Crystal & Space group & Functional & Remark & Result \\
\hline
Ac3C4 & Cmmm & r2SCAN & - & unit cell volume (14 atoms) 284.3 Å³; volume per atom 20.31 Å³ \\
AgInSeTe & I212121 & SevenNet-0 (machine-learned potential) & - & unit cell volume (16 atoms) 513.8 Å³; volume per atom 32.11 Å³ \\
CaMn4S8 & R-3m & r2SCAN & - & unit cell volume (hexagonal axes) 796.8 Å³; number of atoms in the cell 39; volume per atom 20.43 Å³ \\
FeZrBr6 & C2/c & r2SCAN+U & - & unit cell volume 1015 Å³; number of formula units Z 4 \\
In2ZrN2 & R-3m & rVV10 & - & unit cell volume (hexagonal axes, 15 atoms) 274.9 Å³ \\
LiLaTi2O6 & P4/mmm & PBEsol & - & unit cell volume 114.6 Å³; number of atoms in the cell 10 \\
Li2ZnTiH8 & P-1 & PET-OMat-S (machine-learned potential) & doubtful: it relaxed to a cell whose proportions differ from the given one's by over 8% & unit cell volume 231.2 Å³; number of atoms in the cell 24 \\
Ca2CoGe2O7 & P-421m & PBE+U & - & unit cell volume (24 atoms) 339.4 Å³; volume per atom 14.14 Å³ \\
3R-AgInO2 & - & HSE06 & - & unit cell volume (hexagonal axes, Z = 3) 177.7 Å³ \\
Y2Os & I4/mmm & r2SCAN & - & unit cell volume 153.2 Å³; number of formula units Z 2 \\
wurtzite-derived Zn2PN3 & - & HSEsol & - & unit cell volume 245.8 Å³; number of atoms in the cell 24 \\
FeNi15Sb4 & P4/mmm & r2SCAN & - & unit cell volume 244.8 Å³; number of formula units Z 1 \\
KAgSO4 & I-4 & HSE06 & - & unit cell volume (Z = 2) 271.6 Å³ \\
rock-salt LuN & - & r2SCAN & - & unit cell volume 106.3 Å³; number of formula units Z 4 \\
BaIn2 & Imma & r2SCAN & - & unit cell volume (Z = 4) 391.2 Å³ \\
ZrTi2Mo & P4/mmm & EAM (force field) & doubtful: it relaxed to a cell whose proportions differ from the given one's by over 8% & unit cell volume (Z = 1) 71.24 Å³ \\
Hf3N4 & Pnma & r2SCAN+rVV10 & - & unit cell volume (28 atoms) 318.9 Å³ \\
V3MoO6 & R3 & HSE06 & - & unit cell volume (hexagonal axes, Z = 3) 312.0 Å³ \\
CuHg2InTe4 & I-42m & PBEsol & - & unit cell volume (16 atoms) 512.0 Å³ \\
BaZn2Sb2 & Pnma & r2SCAN & - & unit cell volume (20 atoms) 558.4 Å³; volume per atom 27.92 Å³ \\
LaAuAs & P63/mmc & PBE & - & unit cell volume 145.2 Å³; number of formula units Z 2; volume per atom 24.20 Å³ \\
K2NiBr4 & I4/mmm & PBEsol & doubtful & unit cell volume (Z = 2) 398.7 Å³ \\
Sc3Se2S & Cmcm & vdW-DF-C09 & - & unit cell volume (Z = 4) 461.6 Å³ \\
Pt16BiSb & C2/m & HSEsol & - & unit cell volume (Z = 2) 556.9 Å³; volume per atom 15.47 Å³ \\